First-principles data

formula	symmetry	method	result
orthorhombic SnFe2Ge	Immm, #71	LDA	cell volume V 103.0 Å³; number of formula units Z 2; volume per atom 12.88 Å³
orthorhombic NbRuN2	Pmm2, #25	PBEsol	cell volume V 41.86 Å³; number of atoms in the cell 4
chalcopyrite GaAgS2	-	RPBE	cell volume V 369.4 Å³; number of atoms in the cell 16
orthorhombic CuTm2TlS4	Cmcm, #63	r2SCAN	cell volume V (Z = 4) 710.4 Å³
Ni3AuSe	Pm-3m	r2SCAN+rVV10	cell volume V 77.92 Å³; number of formula units Z 1
Lu2ReRu3	P63/mmc	r2SCAN	cell volume V (12 atoms) 206.8 Å³; volume per atom 17.23 Å³
LiPdIn2	Fm-3m	PBE	cell volume V 292.1 Å³; number of atoms in the cell 16; volume per atom 18.26 Å³
trigonal Ga2Tl2SSe3	P3m1, #156	PBE+D3(BJ)	cell volume V (8 atoms) 212.8 Å³
trigonal PdBiTe	P-3m1, #164	r2SCAN+rVV10	cell volume V 153.1 Å³; number of formula units Z 2
La2Ni3Sn	P-6m2	r2SCAN+SOC	cell volume V 130.5 Å³; number of formula units Z 1
hexagonal TaHf2B6	P6/mmm, #191	r2SCAN	cell volume V (9 atoms) 86.31 Å³
orthorhombic InMg2NaSe4	Ama2, #40	PBEsol	cell volume V 898.2 Å³; number of formula units Z 4
hexagonal Tl3La5	P6_3/mcm, #193	PBE	cell volume V (Z = 2) 557.1 Å³
rock-salt CaTe	Fm-3m	r2SCAN	cell volume V 260.8 Å³; number of atoms in the cell 8
trigonal Zn4CdTe5	P3m1, #156	bond-order (force field)	cell volume V 572.1 Å³; number of formula units Z 2
W2MoB2	P4/mbm	r2SCAN	cell volume V 114.2 Å³; number of atoms in the cell 10
Y3SbBi2	P-3m1	OFR2	cell volume V 179.8 Å³; number of atoms in the cell 6
hexagonal Ti2CS	P6_3/mmc, #194	r2SCAN, at 300 K with vibrations	cell volume V 100.7 Å³; number of formula units Z 2
RbMgBi	P4/nmm	HSE06	cell volume V 216.5 Å³; number of formula units Z 2; volume per atom 36.08 Å³
tetragonal PtCs2Br2Cl4	I4/mmm, #139	PBE	cell volume V (18 atoms) 621.2 Å³; volume per atom 34.51 Å³
cubic NbHfBaKO6	F-43m, #216	PBEsol	cell volume V 539.9 Å³; number of atoms in the cell 40
orthorhombic PdCa2O4	Pbam, #55	r2SCAN	cell volume V 173.7 Å³; number of formula units Z 2; volume per atom 12.41 Å³
PbSb2O6	P-31m	PET-MAD-S 1.6 (machine-learned potential)	cell volume V (9 atoms) 133.6 Å³
tetragonal Sc2HgS4	P-42m, #111	r2SCAN	cell volume V (7 atoms) 184.7 Å³; volume per atom 26.39 Å³
orthorhombic AlIn2BAs4	Amm2, #38	PBEsol	cell volume V 364.5 Å³; number of formula units Z 2
rhombohedral Pt8LaCa3	R3m, #160	r2SCAN	cell volume V (hexagonal axes, Z = 3) 684.4 Å³; volume per atom 19.01 Å³
orthorhombic WNiCs2S4	Fddd, #70	r2SCAN+rVV10	cell volume V 1818 Å³; number of formula units Z 8; volume per atom 28.40 Å³
tetragonal Pd2PtFe9	P4/mmm, #123	EAM (force field)	cell volume V (12 atoms) 149.1 Å³
half-Heusler NiErSb	F-43m, #216	PBEsol	cell volume V (12 atoms) 245.0 Å³; volume per atom 20.41 Å³
orthorhombic Pt2Nb	Immm, #71	r2SCAN+SOC	cell volume V (Z = 2) 94.77 Å³
monoclinic BeMg2Te3	Cc, #9	r2SCAN+D3(BJ)-ATM	cell volume V (24 atoms) 701.7 Å³
tetragonal Al2RhPt	I4/mmm, #139	vdW-DF2	cell volume V (Z = 2) 120.0 Å³; volume per atom 15.00 Å³